rhombohedral Sc₂ZnGeO₆ (space group R3, rhombohedral) was studied in DFT (r2SCAN) (remark: signs depend on the cell's orientation), where its r13^ion equals -2.18 pm/V, its r51^ion equals -0.75 pm/V, its r22^ion equals -0.90 pm/V, its r11^ion equals -0.60 pm/V, its r33^ion equals -0.17 pm/V and its r41^ion equals -0.09 pm/V. Ta5VCN5 (space group P3m1) was studied in SevenNet-0 (machine-learned potential), where its lowest zone-center optical phonon frequency (negative if imaginary) equals 40.99 cm⁻¹. orthorhombic MoW₂TaSi₈ (space group Cmmm, orthorhombic) was studied in DFT (r2SCAN), where its density equals 8.810 g/cm^3, its mean nearest-neighbour distance equals 2.613 Å, its a-axis length equals 6.448 Å, its b-axis length equals 15.79 Å, its cell length c equals 3.218 Å and its average Ta-site bond length (10 nearest neighbors) equals 2.649 Å. Within HSE06+BSE, rhombohedral K₂H₆GeO₆ (space group R3̄, rhombohedral) is found to have an exciton binding energy (lowest direct state) of 0.889 eV and a refractive index at λ = 589 nm from the Bethe–Salpeter equation of 1.724. V2OF7 (space group Cm) was studied in r2SCAN+U+rVV10, where its dE_g/dP equals 136 meV/GPa, its calculated slope of Eg versus the natural logarithm of volume equals -1.02 eV, its calculated hydrostatic deformation potential of the lowest direct gap (dE/d ln V) equals -1.15 eV, its log-log slope of magnetic moment versus volume equals -0.10 and its K equals 7.5 GPa. stannite-type InZn₂CuS₄ (at 600 K) was studied in DFT (r2SCAN), where its third-order anharmonic force in classically sampled thermal configurations as a percent of the harmonic force equals 29, its four-phonon percentage of the total scattering rate of heat-carrying phonons equals 29 and its coherences' conductivity κC as a percentage of total lattice thermal conductivity equals 4. Within DFT (r2SCAN), hexagonal Al₉Mn₂Ca (space group P6/mmm, hexagonal) is found to have a ⟨V_Bader⟩(Ca) of 13.9 Å^3, a ⟨V_Bader⟩(Mn) of 21.7 Å^3 and a ⟨V_Bader⟩(Al) of 15.6 Å^3. Within DFT (r2SCAN), cubic Zr₃YN₄ (space group Pm3̄m, cubic) is found to have an abs. cross section per particle volume (small sphere in water, 400–700 nm) of 55 μm²/μm³ and an abs. cross section per particle volume (small sphere in water, 700–1350 nm) of 1.1 μm²/μm³.